crystal & symmetry & functional & remark & result & experimental value \\
\hline
MgMnSi & P4/nmm & r²SCAN & - & energy above the ground-state hull 33 meV per atom; E_coh 3.45 eV per atom; density of states at the Fermi level 0.39 per eV per atom; band value of the electronic specific heat coefficient 2.76 mJ/(mol K²); density 3.56 g/cm³ & - \\
VIr3 & P63/mmc, #194 & PBEsol+DMFT & - & γ 3.860 mJ/(mol K²) & - \\
co-substituted CuAl2 (Co on 3/8 Cu sites, Sb on 2/16 Al sites) & - & r²SCAN & it fails the test of stability & volume change on formation from the elements -4.40 %; formation energy (E_form) -0.162 eV/atom; energy relative to competing phases 0.16 eV/atom & - \\
Sn6PTe3Se2 & C2/m, #12 & r²SCAN+rVV10 & - & energy above the ground-state hull 46 meV per atom; E_coh 3.37 eV per atom; density of states at the Fermi level 0.31 per eV per atom; band value of the electronic specific heat coefficient 8.8 mJ/(mol K²); density 6.35 g/cm³; energy of formation including the spin-orbit interaction -0.256 eV per atom & - \\
Zr2InN & P63/mmc & r²SCAN & - & energy above the ground-state hull 0.0 meV per atom; E_coh 5.87 eV per atom; density of states at the Fermi level 0.40 per eV per atom; band value of the electronic specific heat coefficient 3.80 mJ/(mol K²); density 7.40 g/cm³ & density 7.53 g/cm³ (hexagonal, X-ray density) \\
Bi3Al5S12 & Ia-3d & r²SCAN & - & vib. entropy (50 K) 76 J/(mol K); vib. entropy (100 K) 194 J/(mol K); vib. entropy (200 K) 416 J/(mol K); vib. entropy (298 K) 584 J/(mol K); vib. entropy (600 K) 910 J/(mol K); vib. entropy (1000 K) 1160 J/(mol K) & - \\
Sc3CoGa3 & C2/m, #12 & r²SCAN & - & energy above the ground-state hull 28 meV per atom; E_coh 4.20 eV per atom; density of states at the Fermi level 0.50 per eV per atom; band value of the electronic specific heat coefficient 8.26 mJ/(mol K²); density 5.24 g/cm³ & - \\
CsK2VBr8 & P2/m, #10 & r²SCAN+rVV10 & - & energy above the ground-state hull 31 meV per atom; E_coh 3.03 eV per atom; density of states at the Fermi level 0.15 per eV per atom; band value of the electronic specific heat coefficient 4.2 mJ/(mol K²); density 4.03 g/cm³ & - \\
HfTi2In & Pmmm, #47 & PBEsol+DMFT & - & γ 15.064 mJ/(mol K²) & - \\
Co3PtPd2 & C2/m, #12 & PBEsol+DMFT & - & γ 171.12 mJ/(mol K²) & - \\
Sc8PtCu2 & C2/m, #12 & r²SCAN & - & energy above the ground-state hull 16 meV per atom; E_coh 4.54 eV per atom; density of states at the Fermi level 0.50 per eV per atom; band value of the electronic specific heat coefficient 13.1 mJ/(mol K²); density 5.03 g/cm³; energy of formation including the spin-orbit interaction -0.381 eV per atom & - \\
Zr2PdGa3 & P63/mmc, #194 & r²SCAN & - & energy above the ground-state hull 35 meV per atom; E_coh 4.69 eV per atom; density of states at the Fermi level 0.42 per eV per atom; band value of the electronic specific heat coefficient 5.94 mJ/(mol K²); density 8.12 g/cm³ & - \\
Y8CuAl3 & P63mc & r²SCAN & - & energy above the ground-state hull 3 meV per atom; E_coh 4.26 eV per atom; density of states at the Fermi level 0.96 per eV per atom; band value of the electronic specific heat coefficient 27.2 mJ/(mol K²); density 4.49 g/cm³ & - \\
VNi3Ga2 & P4/mmm, #123 & r²SCAN & - & energy above the ground-state hull 56 meV per atom; E_coh 4.34 eV per atom; density of states at the Fermi level 0.58 per eV per atom; band value of the electronic specific heat coefficient 8.22 mJ/(mol K²); density 8.45 g/cm³ & - \\
Zr0.43Ti0.38Nb0.19O2.095 glass & - & r²SCAN+rVV10 & a learned potential made the glass & vibrational entropy at 300 K 2.18 k_B per atom; ZPVE 71.7 meV per atom & - \\
HfTi2Se6 & C2/m, #12 & PBEsol+DMFT & - & γ 0.576 mJ/(mol K²) & - \\